Calculated properties

Calculations on Sc2AgAl3 (P-6m2) with r²SCAN yield a 3d-projected electron count per Sc site in the occupied bands of 1.9, a band center ε_3d − E$_{F}$ of occupied Sc states of -1.59 eV, a 4d-projected electron count per Ag site in the occupied bands of 9.7, a band center ε_4d − E$_{F}$ of occupied Ag states of -5.47 eV, a 3p-projected electron count per Al site in the occupied bands of 2.5 and a band center ε_3p − E$_{F}$ of occupied Al states of -2.82 eV. Calculations on tetragonal Ti$_{4}$Nb$_{3}$ (I4/mmm) with r²SCAN yield a 3d-projected electron count per Ti site in the occupied bands of 2.8, a band center ε_3d − E$_{F}$ of occupied Ti states of -1.11 eV, a 4d-projected electron count per Nb site in the occupied bands of 4.5 and a band center ε_4d − E$_{F}$ of occupied Nb states of -1.60 eV. Calculations on CuHF3 (P21/c) with r²SCAN+U yield a 3d-projected electron count per Cu site in the occupied bands of 9.1, a band center ε_3d − E$_{VBM}$ of occupied Cu states of -2.56 eV, a 1s-projected electron count per H site in the occupied bands of 0.3, a band center ε_1s − E$_{VBM}$ of occupied H states of -6.90 eV, a 2p-projected electron count per F site in the occupied bands of 5.7 and a band center ε_2p − E$_{VBM}$ of occupied F states of -2.93 eV. With r²SCAN, we obtain for hexagonal BaPt$_{4}$Zn$_{6}$ (P$\bar{6}$m2) a 5p-projected electron count per Ba site in the occupied bands of 6.0, a band center ε_5p − E$_{F}$ of occupied Ba states of -12.94 eV, a 5d-projected electron count per Pt site in the occupied bands of 9.4, a band center ε_5d − E$_{F}$ of occupied Pt states of -3.07 eV, a 3d-projected electron count per Zn site in the occupied bands of 10 and a band center ε_3d − E$_{F}$ of occupied Zn states of -7.19 eV. Calculations on rhombohedral Bi$_{2}$MgTiO$_{6}$ (R3) with r²SCAN yield a 2p-projected electron count per O site in the occupied bands of 5.0 and a band center ε_2p − E$_{VBM}$ of occupied O states of -2.46 eV. With r²SCAN, we obtain for rhombohedral Mg$_{8}$Ag$_{6}$In (R$\bar{3}$) a 4d-projected electron count per Ag site in the occupied bands of 9.9, a band center ε_4d − E$_{F}$ of occupied Ag states of -5.38 eV, a 5s-projected electron count per In site in the occupied bands of 1.6, a band center ε_5s − E$_{F}$ of occupied In states of -5.64 eV, a 5p-projected electron count per In site in the occupied bands of 3.1 and a band center ε_5p − E$_{F}$ of occupied In states of -2.69 eV. Calculations on CdSiSb2 (I-42d) with r²SCAN+rVV10 yield a 4d-projected electron count per Cd site in the occupied bands of 10, a band center ε_4d − E$_{VBM}$ of occupied Cd states of -8.91 eV, a 3p-projected electron count per Si site in the occupied bands of 2.6, a 5s-projected electron count per Sb site in the occupied bands of 1.7, a band center ε_5s − E$_{VBM}$ of occupied Sb states of -9.52 eV and a 5p-projected electron count per Sb site in the occupied bands of 3.8. Calculations on Y6Ru5Ga (Immm) with r²SCAN yield a 4p-projected electron count per Ga site in the occupied bands of 2.2 and a band center ε_4p − E$_{F}$ of occupied Ga states of -2.03 eV.